## YPdHgGe2 (I-4m2)
MACE-MPA-0 (machine-learned potential) results
lowest optical phonon at the zone centre (negative if imaginary): 25.21 cm⁻¹

## Rb2PdS2 (Immm), -0.5% uniaxial strain along [100]
GGA-PBEsol results
lowest optical phonon at the zone centre (negative if imaginary): 58.29 cm⁻¹
mean electronic relative permittivity: 5.702
long-wavelength refractive index (mean over directions): 2.388

## Al2NP (Pmn21), at 3 GPa
r²SCAN results
lowest optical phonon at the zone centre (negative if imaginary): 103.2 cm⁻¹
mean lattice thermal conductivity at 300 K: 40.29 W/(m K)
mean lattice thermal conductivity at 300 K with a single isotope of each element: 40.30 W/(m K)

## Tl2CdPbBr6 (R3, no. 146), cell parameters taken from Tl2SrPbBr6
r²SCAN results
lowest optical phonon at the zone centre (negative if imaginary): 21.90 cm⁻¹
mean electronic relative permittivity: 4.077
long-wavelength refractive index (mean over directions): 2.019

## V2MoO8 (Cmm2, no. 35), -1% axial strain in the [100] direction
r²SCAN results
lowest optical phonon at the zone centre (negative if imaginary): -98.88 cm⁻¹
mean electronic relative permittivity: 5.571
long-wavelength refractive index (mean over directions): 2.360

## chalcopyrite cadmium tin arsenide, -1% (100) biaxial strain
r²SCAN results
lowest optical phonon at the zone centre (negative if imaginary): 42.93 cm⁻¹

## SrInFeF6 (P3m1, no. 156)
SevenNet-0 (machine-learned potential) results
lowest optical phonon at the zone centre (negative if imaginary): -118.2 cm⁻¹

## Ca2NI (P63/mmc, no. 194)
r²SCAN+D3(BJ)-ATM results
lowest optical phonon at the zone centre (negative if imaginary): 54.27 cm⁻¹
mean electronic relative permittivity: 5.194
long-wavelength refractive index (mean over directions): 2.279
birefringence (extraordinary less ordinary index): 0.011

## Cs2MgPbSe4 (I-42m, no. 121), cell parameters taken from Cs2MgPbTe4
PBEsol+D3 results
lowest optical phonon at the zone centre (negative if imaginary): 34.56 cm⁻¹

## Na3PuO4 (Fmmm, no. 69)
PET-OMat-S (machine-learned potential) results
lowest optical phonon at the zone centre (negative if imaginary): 23.47 cm⁻¹

## W2PtPd3 (Pmm2, no. 25)
GGA-PBEsol results
lowest optical phonon at the zone centre (negative if imaginary): 79.61 cm⁻¹
electron-phonon coupling constant λ: 0.380
electrons' mean free path at 300 K: 6.403 nm

## hexagonal cadmium sulfide, -2% axial strain in the [0001] direction
GGA-PBEsol results
lowest optical phonon at the zone centre (negative if imaginary): 40.83 cm⁻¹
mean lattice thermal conductivity at 300 K: 13.61 W/(m K)
lattice thermal conductivity across the c axis at 300 K: 13.79 W/(m K)
lattice thermal conductivity along the c axis at 300 K: 13.26 W/(m K)
mean lattice thermal conductivity at 300 K with a single isotope of each element: 14.30 W/(m K)
experiment: unstrained CdS (P63mc): thermal conductivity = 0.16 W/(cm K) (283 K), thermal conductivity = 20 W/(m K) (along c, 300 K); unstrained CdS (greenockite, P63mc): thermal conductivity = 14 W/(m K) (in the basal plane)

## ZrNiCuAl (P-6m2, no. 187)
GGA-PBEsol results
lowest optical phonon at the zone centre (negative if imaginary): 123.4 cm⁻¹
resistivity from phonons at 300 K (in the basal plane): 37.79 μΩ cm
resistivity from phonons at 300 K (along c): 109.2 μΩ cm
electron-phonon coupling constant λ: 0.456
electrons' mean free path at 300 K: 3.885 nm

## thortveitite-type indium disilicate
PET-MAD-S 1.6 (machine-learned potential) results
lowest optical phonon at the zone centre (negative if imaginary): 107.1 cm⁻¹

## AgCNS (C2/c, no. 15), at 8 GPa
GGA-PBEsol results
lowest optical phonon at the zone centre (negative if imaginary): 23.43 cm⁻¹
mean electronic relative permittivity: 6.545
long-wavelength refractive index (mean over directions): 2.558

## Mo2Cr3Fe (R-3m), at 4 GPa
HSE results
lowest optical phonon at the zone centre (negative if imaginary): 112.8 cm⁻¹